Calculated properties

r2SCAN+rVV10 run on Au2Sb3Xe2F19 in P-1 finished: hole mass (at 4° from [101]) = 2.6 m_e, hole mass (at 24° from the normal to the ac plane) = 20 m_e
r²SCAN run on ordered Mg0.5Cd0.5In2S4 in #160 finished: hole mass (in the ab plane) = 1.8 m_e, hole mass (along c) = 1.8 m_e
r²SCAN run on Lu2Ge2O7 in #12 finished: hole mass (at 29° from a) = 2.2 m_e, hole mass (at 29° from the normal to the ab plane) = 5.1 m_e, hole mass (along b) = 11 m_e
r²SCAN run on Na5HfAs3 in P21/c finished: hole mass (along b) = 0.91 m_e, hole mass (at 5° from the normal to the bc plane) = 2.0 m_e, hole mass (at 5° from c) = 2.3 m_e
r2SCAN+rVV10 run on ordered Ba0.5Sr0.5Te2 in #125 finished: hole mass (in the ab plane) = 0.29 m_e, hole mass (along c) = 1.8 m_e
r²SCAN run on Na2ZrSi4O11 in #15 finished: hole mass (at 7° from c) = 4.2 m_e, hole mass (along b) = 4.3 m_e, hole mass (at 7° from the normal to the bc plane) = 16 m_e
r²SCAN run on CrAsSe in #29 finished: hole mass (along a) = 0.49 m_e, hole mass (along c) = 0.52 m_e, hole mass (along b) = 0.56 m_e
r2SCAN+rVV10 run on Li2NpSn3Se6 in #12 finished: hole mass (at 2° from the normal to the ab plane) = 0.42 m_e, hole mass (at 2° from a) = 0.66 m_e, hole mass (along b) = 1.2 m_e